β-AgVO3 (space group Cm), native vanadium interstitial, atomic chemical potentials pinned by the products of host decomposition by r²SCAN with HSE06 band edges -> formation energy (charge -1, Fermi level at VBM) 7.84 eV
CaLaPt2Ga2 (space group P-3m1) by DFT (r2SCAN) -> closest Pt–Ga contact distance 2.55 angstrom, closest Ca–Ga contact distance 3.12 angstrom, closest La–Pt contact distance 3.23 angstrom